DFT results

1. ZnAu2O4 [I41/a]: GW (G0W0 from r2SCAN) calculated smallest direct band-gap energy E_g,dir 2.77 eV, VBM quasiparticle weight Z 0.76, CBM quasiparticle weight Z 0.75, calculated E_g (with SOC) 2.70 eV, calculated minimum direct band gap with spin-orbit coupling 2.74 eV
2. α-YbH2: DFT-HSE06 calculated smallest direct band-gap energy E_g,dir 1.93 eV, calculated E_g (with SOC) 1.36 eV, calculated minimum direct band gap with spin-orbit coupling 1.41 eV
3. NbSbF10 [P-1]: GW (G0W0 from r2SCAN) calculated smallest direct band-gap energy E_g,dir 9.75 eV, VBM quasiparticle weight Z 0.79, CBM quasiparticle weight Z 0.83, calculated E_g (with SOC) 9.75 eV, calculated minimum direct band gap with spin-orbit coupling 9.75 eV
4. Na2LiIBr6 [P1]: DFT-HSE06 calculated smallest direct band-gap energy E_g,dir 2.43 eV, calculated E_g (with SOC) 2.26 eV, calculated minimum direct band gap with spin-orbit coupling 2.30 eV
5. Rb4BaU3O12 [Im-3m]: DFT-HSE06 calculated smallest direct band-gap energy E_g,dir 3.84 eV, calculated E_g (with SOC) 3.10 eV, calculated minimum direct band gap with spin-orbit coupling 3.10 eV
6. HgWAsPSe2 [P3m1]: r2SCAN+rVV10 calculated smallest direct band-gap energy E_g,dir 1.27 eV
7. Cu2InAlTe4 [I-4]: HSE06+D3 calculated smallest direct band-gap energy E_g,dir 1.75 eV, theoretical density 5.86 g/cc, energy relative to competing phases 2 meV per atom
8. K2CaGeCl6 [R3]: DFT-HSE06 calculated smallest direct band-gap energy E_g,dir 4.84 eV, calculated E_g (with SOC) 4.80 eV